Calculations on molybdenum dioxide in P6_3/mmc (temperature: 300, mass of: Mo, mass: 183.8) with Boltzmann equation in r2SCAN+D4, with Mo's mass set to 183.8 yield a share of κ_lat due to interband phonon tunnelling at 300 K (r2SCAN, Boltzmann equation, mass substitution on one element) of 0.02 %, a Γ_4ph/Γ_total of heat-carrying phonons at 300 K (r2SCAN, BTE, mass of one element changed) of 1.1 %, a mean free path Λ50 at which the normalized cumulative κ_lat reaches 0.5 (r²SCAN BTE, one element's mass modified, T = 300 K) of 213.5 nm, a κL along a at 300 K (BTE, r2SCAN, one element's mass modified) of 175.95 W/(m K), a r2SCAN lattice thermal conductivity κ_lat in the b direction at 300 K from the Boltzmann transport equation with one element's mass altered of 175.95 W/(m K) and a κph ∥ c (300 K, phonon BTE, DFT-r2SCAN, modified mass for one element) of 2.37 W/(m K). Calculations on cubic double perovskite barium zinc tungstate (temperature: 300, mass of: Zn, mass: 24.3) with Boltzmann equation in r2SCAN, with Zn's mass set to 24.3 yield a share of κ_lat due to interband phonon tunnelling at 300 K (r2SCAN, Boltzmann equation, mass substitution on one element) of 8.34 %, a Γ_4ph/Γ_total of heat-carrying phonons at 300 K (r2SCAN, BTE, mass of one element changed) of 9.2 %, a mean free path Λ50 at which the normalized cumulative κ_lat reaches 0.5 (r²SCAN BTE, one element's mass modified, T = 300 K) of 20.7 nm, a κL along a at 300 K (BTE, r2SCAN, one element's mass modified) of 5.04 W/(m K), a r2SCAN lattice thermal conductivity κ_lat in the b direction at 300 K from the Boltzmann transport equation with one element's mass altered of 5.04 W/(m K) and a κph ∥ c (300 K, phonon BTE, DFT-r2SCAN, modified mass for one element) of 5.04 W/(m K).